Formula & Symmetry & Case & Functional & Remark & Result \\
\hline
Y2FeCo & R3m, no. 160 & - & r²SCAN+rVV10 & - & electrons per atom (filled shells, Y 4d) 2.0; band centre from the Fermi level (filled shells, Y 4d) -1.67 eV; electrons per atom (filled shells, Fe 3d) 6.9; band centre from the Fermi level (filled shells, Fe 3d) -2.27 eV; electrons per atom (filled shells, Co 3d) 7.9; band centre from the Fermi level (filled shells, Co 3d) -2.13 eV \\
YNi2Sn3 & I4/mmm, no. 139 & - & r2SCAN & - & density 7.58 g/cm³ \\
Ta3MoSi2 & Fmm2, no. 42 & - & r²SCAN+SOC & - & density of states within about 0.2 eV of the Fermi level 0.700 states/eV per atom \\
AgPdPtO4 & Imma, no. 74 & - & r2SCAN & - & mean Bader charge (Ag) 0.75 e; mean Bader charge (Pd) 1.21 e; mean Bader charge (Pt) 1.59 e; mean Bader charge (O) -0.89 e \\
InGaAs2(001) [zincblende (100)]/PbZrO3(001) heterojunction & - & - & r²SCAN+rVV10 with HSE06 band edges & - & valence offset (film less substrate) 1.87 eV; conduction offset (film less substrate) -1.11 eV \\
Ag2PbPuBr8 & P-1, no. 2 & - & r²SCAN+rVV10 & - & magnetic moment 0.33 μB/atom \\
Ca2NH & P-3m1, no. 164 & - & r2SCAN & - & formation energy -0.87 eV/atom \\
BaIr4Si4 & I4/m & - & r2SCAN & - & volume 17.6 Å³/atom \\
a-C-Si (6 at.% Si, balance C, ρ = 3.417 g/cm³) & - & - & r²SCAN+rVV10 & a learned potential made the glass & Young's modulus 816.971 GPa; mean coordination 3.967; mean bond length 1.580 Å; formation energy 0.612 eV/atom; pressure 17.721 GPa \\
amorphous As31Ge27S27Se15 & - & - & r²SCAN+rVV10 & a learned potential made the glass & density 4.017 g/cm³; Young's modulus 25.303 GPa; mean coordination 2.847; mean bond length 2.382 Å; formation energy -0.096 eV/atom \\
V2O3(SeO3)2 & P21/c, no. 14 & Vac_V center, on the 4e position, fractional coordinates 0.39, 0.13, 0.63 & HSE06 & - & transition level above valence band (+3/+2) 0.27 eV; transition level below conduction band (+3/+2) 3.03 eV; transition level above valence band (+2/+1) 1.43 eV; transition level below conduction band (+2/+1) 1.87 eV; transition level above valence band (+1/-1) 1.96 eV; transition level below conduction band (+1/-1) 1.34 eV \\
HoN(100) with an ErAuSn(100) overlayer & - & - & r²SCAN+rVV10 & - & work of separation 0.884 J/m²; shortest distance across 2.23 Å; interface dipole 0.911 eV \\